Q: What does PBE+D3(BJ) give for a two-dimensional (2D) nanosheet of Hg2AsI (R3m) (2 ML)?
A: The cleavage energy E_cl is 0.32 J m⁻².

Task: estimate the LDA result for a sheet of Janus PtSSe (P3m1) (1 layer).
Answer: cleavage energy E_cl 0.39 J m⁻²

Task: estimate the PET-OMat-S+D3(BJ) (machine-learned potential) result for a two-dimensional (2D) nanosheet of BiSb7Te12 (R3m) (layer number N = 1).
Answer: cleavage energy E_cl 0.39 J m⁻²

Q: What does r²SCAN+D3(BJ) give for a two-dimensional (2D) nanosheet of WSeTe (Pnma) (2 ML)?
A: The cleavage energy E_cl is 0.44 J m⁻².

Task: estimate the PET-OMat-S+D3(BJ) (machine-learned potential) result for a two-dimensional (2D) nanosheet of ordered InSe0.5S0.5 (R3m) (3 ML).
Answer: cleavage energy E_cl 0.31 J m⁻²

Q: What does PBE+D3(BJ) give for a two-dimensional (2D) nanosheet of SbNbSe4 (P2/m) (layer number N = 1)?
A: The cleavage energy E_cl is 0.46 J m⁻².

Q: What does PBE+D3(BJ) give for a two-dimensional (2D) nanosheet of MoSSe (P3m1) (2 ML)?
A: The cleavage energy E_cl is 0.55 J m⁻².

Q: What does rVV10 give for a two-dimensional (2D) nanosheet of Mo3W2S3Se7 (Cm) (layer number N = 1)?
A: The cleavage energy E_cl is 0.45 J m⁻².

Q: What does MACE-MPA-0+D3(BJ) (machine-learned potential) give for a two-dimensional (2D) nanosheet of alpha-V2O5 (Pmmn) (2 ML)?
A: The cleavage energy E_cl is 0.43 J m⁻².

Q: What does rev-vdW-DF2 give for a two-dimensional (2D) nanosheet of PbSiCSn (Pmm2) (layer number N = 1)?
A: The cleavage energy E_cl is 0.32 J m⁻².

Task: estimate the PET-MAD-S 1.6+D3(BJ) (machine-learned potential) result for a two-dimensional (2D) nanosheet of Sn3S2Se4 (R3) (layer number N = 1).
Answer: cleavage energy E_cl 0.30 J m⁻²

Q: What does LDA give for a sheet of YBiI6 (R3) (1 layer)?
A: The cleavage energy E_cl is 0.13 J m⁻².